DFT results

When orthorhombic Zr₂Pd₂LiAg in Amm2, orthorhombic is calculated with r2SCAN+SOC (remark: doubtful: it includes the strain energy of another functional's geometry), the enthalpy of mixing ΔH_mix from the I4mm end members ZrPdAg and ZrPdLi is -18.80 meV/atom.